Calculated properties

crystal	space group	method	real part of the dielectric constant at a wavelength of 633 nm	optical dielectric constant (imaginary part, 633 nm)
RhRuCaGe2	I-4m2	r2SCAN	2.2	17